Calculated properties

P-62m Pd2Si(0001) on Fd-3m C(111) by r²SCAN+rVV10 → minimum distance across the interface d_min 1.99 Å
cubic ScAl₃(111) on a cubic CdF₂(111) substrate by r²SCAN+rVV10 → minimum distance across the interface d_min 1.77 Å, interfacial dipole energy -0.0893 eV
P63/mmc ZrNi3(0001) on F-43m CdSe(111)A by r²SCAN+rVV10 → minimum distance across the interface d_min 2.26 Å, interfacial dipole energy -0.388 eV
P4mm BaTiO3(100) on Fd-3m C(100) by r²SCAN+rVV10 → minimum distance across the interface d_min 1.42 Å
cubic PtAl(111) on a hexagonal NiSb(0001) substrate by r²SCAN+rVV10 → minimum distance across the interface d_min 2.48 Å
rhombohedral BiFeO₃(11-20) on a tetragonal BaTiO₃(110) substrate by r²SCAN+rVV10 → minimum distance across the interface d_min 1.93 Å
tetragonal Co₂B(101) on a hexagonal AlN(10-10) substrate by r²SCAN+rVV10 → minimum distance across the interface d_min 2.11 Å, interfacial dipole energy 0.37 eV
hexagonal Hf₃Al₃C₅(0001) on a tetragonal AgGaS₂(101) substrate by r²SCAN+rVV10 → minimum distance across the interface d_min 2.24 Å, interfacial dipole energy -1.36 eV
P63/mmc Tb(0001) on R3m InSe(0001) by r²SCAN+rVV10 → minimum distance across the interface d_min 2.69 Å, interfacial dipole energy -1.76 eV
cubic Laves phase YRh₂(110) on a monoclinic InTaO₄(010) substrate, coincidence cell 2 by r²SCAN+rVV10 → minimum distance across the interface d_min 2.21 Å, interfacial dipole energy -0.284 eV
tetragonal TiAl₃(101) on a hexagonal CdSe(11-20) substrate by r²SCAN+rVV10 → minimum distance across the interface d_min 2.37 Å, interfacial dipole energy -0.0424 eV
cubic RuAl(100) on a trigonal Te(10-10) substrate by r²SCAN+rVV10 → minimum distance across the interface d_min 2.57 Å, interfacial dipole energy -0.34 eV
P3121 GeO2(10-11) on Fm-3m RbH(110) by r²SCAN+rVV10 → minimum distance across the interface d_min 0.984 Å
orthorhombic ScSi(010) on a tetragonal BaTiO₃(110) substrate by r²SCAN+rVV10 → minimum distance across the interface d_min 1.96 Å, interfacial dipole energy -0.93 eV
cubic YZn(110) on a tetragonal ScVO₄(110) substrate by r²SCAN+rVV10 → minimum distance across the interface d_min 2.10 Å, interfacial dipole energy -1.31 eV
P63/mmc C(0001) on R-3m NaInS2(10-14) by r²SCAN+rVV10 → minimum distance across the interface d_min 3.48 Å, interfacial dipole energy -0.34 eV
trigonal SiO₂(10-10) on a rhombohedral RbYS₂(10-14) substrate by r²SCAN+rVV10 → minimum distance across the interface d_min 2.05 Å
trigonal SnS₂(0001) on an orthorhombic SrSi₆N₈(110) substrate, coincidence cell 2 by r²SCAN+rVV10 → minimum distance across the interface d_min 2.13 Å
orthorhombic NiGe(001) on an orthorhombic Bi₂SiO₅(100) substrate by r²SCAN+rVV10 → minimum distance across the interface d_min 1.85 Å
monoclinic TaSb₂(20-1) on a C-type Dy₂O₃(110) substrate by r²SCAN+rVV10 → minimum distance across the interface d_min 2.09 Å, interfacial dipole energy 1.97 eV
L21 Co₂MnGe(110) on a cubic SrTiO₃(110) substrate by r²SCAN+rVV10 → minimum distance across the interface d_min 1.86 Å, interfacial dipole energy 0.668 eV
L12 TmIn₃(100) on an orthorhombic ZnSiN₂(010) substrate by r²SCAN+rVV10 → minimum distance across the interface d_min 2.17 Å, interfacial dipole energy -0.908 eV
trigonal Sc₂C(0001) on a triclinic Ca₂V₂O₇(001) substrate by r²SCAN+rVV10 → minimum distance across the interface d_min 2.05 Å, interfacial dipole energy -1.01 eV
orthorhombic TiSi(001) on a trigonal ZrSe₂(0001) substrate by r²SCAN+rVV10 → minimum distance across the interface d_min 2.45 Å, interfacial dipole energy -1.24 eV
Fm-3m Pd(110) on R3m InGaZnO4(11-20) by r²SCAN+rVV10 → minimum distance across the interface d_min 2.03 Å, interfacial dipole energy 0.0413 eV
cubic YP(100) on a cubic BeSe(100) substrate, coincidence cell 2 by r²SCAN+rVV10 → minimum distance across the interface d_min 2.07 Å, interfacial dipole energy -1.26 eV
hexagonal Cd(0001) on an orthorhombic SrZnO₂(001) substrate by r²SCAN+rVV10 → minimum distance across the interface d_min 2.35 Å, interfacial dipole energy 0.813 eV
monoclinic ZrTe₃(001) on an antifluorite Ir₂P(100) substrate by r²SCAN+rVV10 → minimum distance across the interface d_min 2.57 Å, work function of ZrTe₃ minus that of Ir₂P -0.22 eV
hexagonal AuSn(0001) on a cubic CdSe(111)A substrate by r²SCAN+rVV10 → minimum distance across the interface d_min 2.57 Å
cubic TiN(100) on a rhombohedral TlBiTe₂(10-14) substrate by r²SCAN+rVV10 → minimum distance across the interface d_min 3.00 Å, interfacial dipole energy -1.21 eV
P4/nmm TaMoN(001) on Pnma Ca2Si(100) by r²SCAN+rVV10 → minimum distance across the interface d_min 2.33 Å, interfacial dipole energy 0.715 eV
cubic BaF₂(111) on a SiO₂(100) (P4₃2₁2) substrate by r²SCAN+rVV10 → minimum distance across the interface d_min 1.61 Å